According to HISS+SOC, the (001) surface of BiAlO3 (Pcca) (19.6 Å film) has a surface electron affinity of 3.62 eV.
At the r²SCAN with HSE06 band edges level, C on O's site in CsCdP3O9 (Pnma) (site 4c at 0.29 0.25 0.32, in the growth that favours it most) shows a formation energy with Fermi level in mid gap of 4.15 eV.
At the r²SCAN+rVV10 level, Mn3ZrS5 (Cm) shows a net moment of 0.00 μB/atom.
At the DFT-r2SCAN level, ZrHfGe (P-62m, No. 189) shows an interband ε2 (0.5 eV) of 43, an interband ε2 (0.75 eV) of 24, an interband ε2 (1 eV) of 17, an interband ε2 (1.25 eV) of 20, an interband ε2 (1.5 eV) of 25 and an interband ε2 (2 eV) of 31.
At the DFT-r2SCAN level, CrCa5N5 (C2/m, No. 12) shows an elastic constant (C46) of -1.5 GPa.
According to DFT-HSE06, AuPO4 (C2/c, No. 15) has a net moment of 0.00 μB/atom.
At the DFT-HSE06 level, La2Zn2AsSbO2 (P4mm) (+2.4% biaxial strain in the (001) plane, other dimensions held) shows a mean distance to the nearest neighbour of 2.531 Å, a shortest distance from Sb to its first shell of neighbours of 2.740 Å and a longest distance from Sb to its first shell of neighbours of 2.740 Å.
According to DFT-r2SCAN, Mn3B (Cmcm) has an elastic constant (C44) of 122 GPa, an elastic constant (C55) of 168 GPa and an elastic constant (C66) of 143 GPa.
At the r²SCAN+rVV10 level, PbRhBa (C2/m, No. 12) shows an energy of formation of -0.53 eV/atom.
At the r²SCAN+rVV10 level, Pm-3m NdCd(110) on Fm-3m NaI(100) shows a shortest distance across of 3.27 Å and an interface dipole of 0.93 eV.
At the DFT-PBEsol level, a (100)-oriented GaMgNO surface (Pca2_1, No. 29) (film 14.0 angstroms in thickness) shows a surface electron affinity of 3.43 eV.
At the MS-PBEl level, Au3Ag4 (Immm) (remark: doubtful: it includes the strain energy of another functional's geometry) shows an energy of formation of -0.06 eV/atom.